Simulation summary

compound; space group; system; theory; share of the density of states projected onto magnetic ions at the poorer gap edge in dynamical mean-field theory (0 if there is no gap or a wide band sets it) [%]
Pd13Ni3; Amm2; -; r²SCAN+DMFT at 600 K with a fixed double counting; 0.00
GaAuMn6Nb4; P-3m1; double counting: fixed, bands: r2scan, kelvin: 600; r²SCAN+DMFT at 600 K with a fixed double counting; 0.00
RhBa2Ge; P2_1/m; double counting: fixed, bands: pbesol, kelvin: 600; PBEsol+DMFT at 600 K with a fixed double counting; 0.00
Ni9Sn; Cmmm; u: 4.0, double counting: fixed, bands: pbesol, kelvin: 600; PBEsol+DMFT at 600 K with U = 4 eV and a fixed double counting; 0.00
Ni2SrP4; Fddd; u: 8.5, double counting: fixed, bands: pbesol, kelvin: 600; PBEsol+DMFT at 600 K with U = 8.5 eV and a fixed double counting; 0.00
AlMn9Nb3Sc2; Imma; u: 8.0, j: 1.01, double counting: fixed, bands: r2scan, kelvin: 800; r²SCAN+DMFT at 800 K with U = 8 eV, J = 1.01 eV and a fixed double counting; 0.00
Ni11Co4La3; Cmmm; double counting: fixed, bands: pbesol, kelvin: 600; PBEsol+DMFT at 600 K with a fixed double counting; 0.00
Fe3C4H6S3; C2/m; double counting: fixed, bands: pbesol, kelvin: 600; PBEsol+DMFT at 600 K with a fixed double counting; 0.00